r2SCAN run on Re (rhenium) (Fm-3m) finished: direction-averaged Drude plasma frequency = 9.614 eV, product of resistivity and electron mean free path, averaged over directions = 4.678 10⁻¹⁶ Ω m², polycrystalline Poisson's ratio ν (Hill average) = 0.281, longitudinal acoustic velocity (polycrystalline average) = 5.586 km/s, v_t (polycrystal) = 3.082 km/s, Debye temperature (elastic) = 417.0 K [observed: Re (P63/mmc): longitudinal speed of sound = 5.3 km/s; Re (hcp, P63/mmc): Poisson's ratio = 0.3, transverse speed of sound = 2930 m/s; Re (phase not stated): Debye temperature = 430 K (low temperature limit)]
PBEsol run on ZrOs (Pm-3m) finished: direction-averaged Drude plasma frequency = 5.197 eV, product of resistivity and electron mean free path, averaged over directions = 16.75 10⁻¹⁶ Ω m², polycrystalline Poisson's ratio ν (Hill average) = 0.298, longitudinal acoustic velocity (polycrystalline average) = 5.174 km/s, v_t (polycrystal) = 2.777 km/s, Debye temperature (elastic) = 358.2 K